Calculated properties

Sr2PtAg2 (Cmcm) was studied in r2SCAN, where its nearest-neighbour bond length d(Pt–Ag) equals 2.77 Å and its nearest-neighbour bond length d(Sr–Pt) equals 3.11 Å.

Cs2Li2VTe4 (C222) was studied in r²SCAN+rVV10, where its magnetic moment on the vanadium atom equals 1.25 Bohr magnetons and its magnetic moment on the tellurium atom equals -0.05 Bohr magnetons.

double perovskite Ba2NiMoO6 was studied in PBEsol+U, where its static dielectric constant κ equals 23.

P-type carriers in NbVO5 (P4/nmm) was studied in r²SCAN with spin–orbit coupling, where its (S²σ/τ)_max at room temperature equals 32 ×10¹⁰ W/(m K² s), its (S²σ/τ)_max at T = 600 K equals 57 ×10¹⁰ W/(m K² s) and its (S²σ/τ)_max at T = 900 K equals 69 ×10¹⁰ W/(m K² s).

The (120) surface of Ti2CuAuSi2 (Pmn21) (slab: large) was studied in the study of adsorption in BEEF-vdW (on RPBE's structures), where its BEEF-vdW ensemble uncertainty in the H adsorption energy equals 0.06 eV.

Zr2PdGa2 (P4/mbm) was studied in r2SCAN (remark: metallic, and in good metals electrons carry most of the heat), where its B/G equals 2.11, its longitudinal sound velocity equals 5.30 km/s, its shear sound velocity equals 2.86 km/s, its Debye velocity equals 3.19 km/s, its θ_Debye equals 363 K and its minimum lattice thermal conductivity equals 0.89 W m⁻¹ K⁻¹.

The (100) surface of beta1-Cu3Al (Fm-3m) (ending in CuAl over 2 Cu) was studied in r2SCAN, where its E_vac − EF equals 4.1 eV.

Within r2SCAN, FeZr4S8 (C2/m) is found to have a magnetization M of 0.0 μ_B/atom.

Os2TaAl (P-3m1) was studied in r2SCAN, where its cell volume per atom equals 15 Å³ per atom.

Mg2SnI6 (C2/m) was studied in r²SCAN+rVV10, where its E_hull equals 12 meV per atom, its E_coh equals 2.73 eV atom⁻¹, its mass density equals 4.66 g/cm^3 and its formation enthalpy with spin-orbit coupling equals -0.958 eV atom⁻¹.

Within r²SCAN+rVV10, La5AlSe4 (I4/m) is found to have an elastic constant C16 of 24.6 GPa.

Within r2SCAN, V4MoIr5 (P4/mmm) is found to have a volume magnetization μ0M of 0.25 T and a DOS spin polarization at EF of -7 %.

CaCePd2As2 (Pmma) was studied in PET-OMat-S (machine-learned potential), where its B0 equals 79 GPa.

V4Co5Sb5 (I-4) was studied in r2SCAN, where its avg. on-site spring constant k of V equals 184 N/m, its avg. on-site spring constant k of Co equals 220 N/m and its avg. on-site spring constant k of Sb equals 216 N/m.

a Ba3In2O6(001)/strontium sulfide (100) junction was studied in r²SCAN+rVV10, where its work of separation per unit area equals 1.34 J m⁻², its shortest film–substrate distance equals 2.50 Å and its potential step due to the interface dipole equals -1.50 eV.

titanium digermanide (010)/silica(101) (I-42d) was studied in r²SCAN+rVV10 with HSE06 band edges (remark: this method failed a lab check: a barrier's change between two metals on one substrate), where its n-SBH equals 3.64 eV and its p-SBH equals 4.18 eV.

Within r2SCAN, NaRu2O4F2 (P42/mnm) is found to have a cell volume per atom of 11 Å³ per atom.

MnFe3Al4 (P4/mmm) (spin polarization neglected) was studied in r2SCAN, where its formation energy from the elements equals 0.0 eV atom⁻¹.

NaGaP (C2/m) was studied in PET-OMat-S (machine-learned potential), where its B0 equals 37 GPa.

Al5As4Sb (I-4) (uniaxially strained by +2.25% along [001], zero transverse strain) was studied in r2SCAN, where its calculated direct gap Eg,dir equals 2.012 eV.

Y3In4Ge (I4/mcm) was studied in r2SCAN, where its orbital-resolved DOS at EF for Y 4d (eV⁻¹ per Y atom) equals 0.60, its orbital-resolved DOS at EF for In 5s (eV⁻¹ per In atom) equals 0.031, its orbital-resolved DOS at EF for In 5p (eV⁻¹ per In atom) equals 0.27, its orbital-resolved DOS at EF for Ge 4s (eV⁻¹ per Ge atom) equals 0.010 and its orbital-resolved DOS at EF for Ge 4p (eV⁻¹ per Ge atom) equals 0.63.

Within WC, PtMn (P4/mmm) (+2.25% equibiaxial strain in (110)) is found to have a magnetization M of 0.0 μ_B/atom.

DyAuAl (Pnma) was studied in r2SCAN, where its DOS(EF) equals 0.50 per eV per atom.

A substitutional tin impurity at the bismuth site (Sn_Bi) in AgBi3O2(PO4)2 (P1) (Wyckoff position 1a (0.18, 0.59, 0.07)) was studied in r²SCAN with HSE06 band edges, where its (+/-) transition level above the valence band equals 1.45 eV and its (+/-) transition level below the conduction band equals 2.27 eV.

Within vdW-DF2, SrHOBr (P63mc) is found to have a CBM effective mass of 0.35 m_e.

Within r2SCAN, Cr3FeB2 (Fmm2) is found to have a smallest boron–boron separation d_min of 2.11 Å, a nearest-neighbour bond length d(Cr–B) of 2.17 Å and a nearest-neighbour bond length d(Fe–B) of 2.17 Å.

Within r2SCAN, HfZr2NiCu2In3 (Amm2) is found to have a Zr quadrupolar coupling constant CQ (absolute value) of 26.0 MHz, a highest zero-field quadrupole resonance frequency of the Zr nuclei of 7.54 MHz, a Vzz at the Ni nucleus of -2.99 ×10²¹ V/m², a Ni quadrupolar asymmetry parameter ηQ of 0.07, a Ni quadrupolar coupling constant CQ (absolute value) of 11.7 MHz and a highest zero-field quadrupole resonance frequency of the Ni nuclei of 5.85 MHz.

BaCu3V2O8(OH)2 (C2/m) was studied in HSE06, where its calculated energy band gap equals 3.5 eV.

Within r2SCAN, Ti3Ni2Zn (P4/mmm) is found to have a modulus of rigidity of 50.6 GPa, an elastic modulus of 136 GPa, a Poisson's ratio (μ) of 0.34, a mass density of 6.39 g/cm^3, a bulk modulus under hydrostatic loading of 143 GPa and an AU of 1.1.

The (10-11) surface plane of EuIn2P2 (P63/mmc) (outermost layer In (out of EuIn2), subsurface In, P and Eu and, on the other side, outermost layer P, subsurface EuIn (out of EuIn2) and In) was studied in r²SCAN+rVV10, where its average surface energy equals 0.99 J m⁻² and its half the trace of the mean surface stress tensor (tensile positive) equals 0.7 N/m.

platinum digermanide (Fm-3m) (wavelength: 830, thickness: 10) was studied in r²SCAN, for the best-conducting or the mean polarisation (remark: above a zero of ε1 at 1.79 eV that is too damped to count), where its lowest plasmon energy (best-conducting or mean polarization) equals 18.65 eV.

Within r2SCAN, a substitutional tellurium impurity at the silicon site (Te_Si) in a-SiNO (atomic ratio Si:N:O = 40:40:20) (site-averaged) (remark: the same calculation in HSE06 failed its lab check in oxides; a learned potential made the glass) is found to have a (2+/+) double donor level above the valence band of -0.72 eV, a (+/0) donor level above the valence band of -0.15 eV, a (0/-) acceptor level above the valence band of 2.40 eV and a (2+/0) transition level above the valence band of -0.44 eV.